First-principles data

| formula | space group | functional | cohesive energy by the RPA [eV per atom] | formation energy by the RPA [eV per atom] |
|---|---|---|---|---|
| Y2Ir2Ge | C2/c | the RPA on formation and cohesion (on r2SCAN's orbitals) | 6.32 | -0.94 |